Computed values

Calculations on ZrTaTe$_6$ (Pm, No. 6) (spin-orbit: if heavy) with Eliashberg theory (on r²SCAN's linear response, with PBEsol's spin-orbit correction) yield a r2SCAN superconducting coherence length in the clean limit, including any spin-orbit correction of 2570 nm and an electron–phonon coupling constant times mean square phonon energy (r2SCAN, including any spin–orbit correction) of 75 meV².